Task: estimate the r²SCAN+U result for YbU(BO3)2 (R-3).
Answer: mean interband ε2 from 800 to 2500 nm 0.12